Cu8F32K5Tb in P422, start: r²SCAN
functional: derived from DFT (r2SCAN)
remark: 4f levels left out
starting DFT (r2SCAN) gap for G0W0: 1.95 eV

AsK3S3Te in Pnma, start: r²SCAN
functional: derived from DFT (r2SCAN)
starting DFT (r2SCAN) gap for G0W0: 2.06 eV